SevenNet-l3i5 (machine-learned potential) run on CdTiTeO6 (space group P-31c) finished: shear modulus (Hill average) = 40.07 GPa, Young's modulus (Hill average) = 106.5 GPa, highest zone-centre vibration of the computed cell = 649.5 cm⁻¹, energy relative to the P312 order = -1.042 meV/atom, Poisson's ratio (Hill average) = 0.329, longitudinal speed of sound in a polycrystal = 5.342 km/s
r2SCAN run on Sr2Au7Bi (space group P-4m2) finished: states at the Fermi level per eV per atom of its element (Sr 4d) = 0.28, states at the Fermi level per eV per atom of its element (Au 5d) = 0.072, states at the Fermi level per eV per atom of its element (Bi 6s) = 0.038, states at the Fermi level per eV per atom of its element (Bi 6p) = 0.47
r²SCAN+U run on Sr2Ca2Cu2Fe2O9 (space group P4/mmm) finished: calculated band gap = 0.1 eV
r2SCAN run on Sc3Ag2Zn4 (space group C2/m) finished: absorption of a small sphere in water (400 to 700 nm) = 25 μm²/μm³, absorption of a small sphere in water (700 to 1350 nm) = 5.9 μm²/μm³
r2SCAN run on Fe7Cr6 (space group R-3m), biaxially strained by +1% in the (0001) plane finished: magnetic moment = 1.7 μB/atom
r²SCAN+rVV10 run on ferroelectric orthorhombic HfO2(210)/M'-GdTaO4(001) interface finished: work of separation = 1.87 J/m², shortest distance across = 2.11 Å, interface dipole = 0.389 eV
r2SCAN run on TaNb2Fe8Al (space group P3m1) finished: lattice constant a = 4.843 Å, lattice constant c = 7.867 Å
r2SCAN run on NbPt12Sn3 (space group P4/mmm) finished: formation energy = -0.5 eV/atom
r2SCAN run on BaLaAu10 (space group Pmmm) finished: nearest neighbours (Au–Au) = 2.80 Å, nearest neighbours (La–Au) = 3.21 Å, nearest neighbours (Ba–Au) = 3.34 Å
r2SCAN run on BaAs2O6 (space group P-31m) finished: hole mass (in the ab plane) = 4.4 m_e, hole mass (along c) = 4.4 m_e
r²SCAN + SOC run on InSbO4 (space group P2_1/c) finished: undoped conductivity over relaxation time (best conducting, 900 K) = 0.00022 ×10¹⁸ per Ω m s, undoped conductivity over relaxation time (second, 900 K) = 0.00018 ×10¹⁸ per Ω m s, undoped conductivity over relaxation time (third, 900 K) = 0.00018 ×10¹⁸ per Ω m s
r²SCAN+U run on Bi6FeTi4O18 (space group Fmm2) finished: hole mass (along c) = 8.3 m_e, hole mass (along a) = 30 m_e
HSE06 run on Ba3CaPa2O9 (space group P-3m1) finished: calculated band gap = 5.2 eV
r²SCAN shifted to the HSE06 gap run on LiCuCdF6 (space group P-31c) finished: refractive index at long wavelengths = 1.65, electronic permittivity = 2.73, refractive index at 589 nm = 1.70, birefringence at long wavelengths = 0.009, birefringence at 589 nm = 0.009, Abbe number = 17
r2SCAN run on W3Al8 (space group C2/m) finished: mean Bader basin volume (W) = 32.3 Å³, mean Bader basin volume (Al) = 8.4 Å³
r²SCAN+rVV10 run on C30H18CuN2O8Re2S10 (space group P-1) finished: energy above hull = 305 meV/atom, cohesive energy = 5.17 eV/atom, density = 2.45 g/cm³, formation energy with spin-orbit coupling = -0.146 eV/atom